Computed values

Ge₃As₄ (P4̄3m) was studied in r2SCAN, where its net magnetic moment equals 0.00 μB per formula unit.
Within r2SCAN+U, MnAs₂O₆ (P3̄1m) is found to have a net magnetic moment of 0.00 μB per formula unit.
Within PBEsol, Ta₄Nb₂C₅ (C2/m) is found to have a net magnetic moment of 0.00 μB per formula unit.
Within PBEsol, CaGdLi2Pb2 (C2/m) (remark: another spin order may be lower) is found to have a net magnetic moment of 6.95 μB per formula unit.
Within r2SCAN, Sc₂MgIr₂Sb₂ (I4̄2d) is found to have a net magnetic moment of 0.00 μB per formula unit.
double perovskite Cs2NaFeCl6 (Fm-3m) was studied in r2SCAN, where its net magnetic moment equals 0.00 μB per formula unit.
La₄Au₃Ge (Pmm2) was studied in r2SCAN (remark: the magnetic order is undecided), where its net magnetic moment equals 0.28 μB per formula unit.
Fe₂Zn₁₁ (I4̄3m) was studied in r2SCAN, where its net magnetic moment equals 3.66 μB per formula unit.
Within r2SCAN+U, columbite-type ZrTi₂O₆ is found to have a net magnetic moment of 0.00 μB per formula unit.
Within PBEsol, ScNbMnFe (P4̄3m) is found to have a net magnetic moment of 0.30 μB per formula unit.
BaNb3O6 (P63/mcm) was studied in r2SCAN, where its net magnetic moment equals 0.00 μB per formula unit.
CsRbInAlSe₄ (P4/nbm) was studied in r2SCAN+rVV10, where its net magnetic moment equals 0.00 μB per formula unit.
Within HSE06, Hf3VO8 (Pm) (remark: another spin order may be lower) is found to have a net magnetic moment of 1.00 μB per formula unit.
Zr₄C₃ (C2/c) was studied in r2SCAN, where its net magnetic moment equals 0.00 μB per formula unit.
Within r2SCAN, Mg₃MoAs₂S₂ (P6₃/mmc) is found to have a net magnetic moment of 0.00 μB per formula unit.
Within r2SCAN+rVV10, ScNiSn (Pnma) is found to have a net magnetic moment of 0.00 μB per formula unit.
K2Te (Fm-3m) was studied in r2SCAN, where its net magnetic moment equals 0.00 μB per formula unit.
Within r2SCAN+U, stibivanite-2O (VSb₂O₅) is found to have a net magnetic moment of 0.00 μB per formula unit.
Within r2SCAN, MgInAlGeAs₄ (I4̄) is found to have a net magnetic moment of 0.00 μB per formula unit.
MgPdAs (P6₃/mmc) was studied in r2SCAN, where its net magnetic moment equals 0.00 μB per formula unit.
CrAu₄ (I4/m) was studied in r2SCAN, where its net magnetic moment equals 0.00 μB per formula unit.
Within r2SCAN+rVV10, Zr₅Mo₁₁TcSbO₄₈ (Cm) is found to have a net magnetic moment of 0.00 μB per formula unit.
Within PBE+U, Li₂PdFeF₇ (Imma) (remark: another spin order may be lower) is found to have a net magnetic moment of 3.00 μB per formula unit.
Within r2SCAN, Ce₃Y₂ThN₆ (C2/m) is found to have a net magnetic moment of 0.00 μB per formula unit.
Within PBE+U, CsRb₂NiF₆ (R3̄) (remark: another spin order may be lower) is found to have a net magnetic moment of 3.0 μB per formula unit.
Within PBEsol, Zr₂CrMnFe₂ (C2/m) (remark: another spin order may be lower) is found to have a net magnetic moment of 2.50 μB per formula unit.
Within r2SCAN, Ba2MgSbO6 (Fm-3m) is found to have a net magnetic moment of 1.0 μB per formula unit.
Sr₂SF₂ (P3̄m1) was studied in r2SCAN, where its net magnetic moment equals 0.00 μB per formula unit.
Within r2SCAN, Sc₄ZrN₅ (C2/m) is found to have a net magnetic moment of 0.00 μB per formula unit.
Within r2SCAN+rVV10, BaSnP₂Se₆ (P2₁) is found to have a net magnetic moment of 0.00 μB per formula unit.
C₁₄H₂₂CuN₄ (P1̄) was studied in optB88-vdW+U (remark: another spin order may be lower), where its net magnetic moment equals 1.00 μB per formula unit.
Within r2SCAN+U, NaV₃O₇ (Pmmn) is found to have a net magnetic moment of 0.00 μB per formula unit.